DFT results

Ba2SbCl [R-3m]; r2SCAN+rVV10; unit cell volume (hexagonal axes, Z = 3) 467.2 Å³; volume per atom 38.93 Å³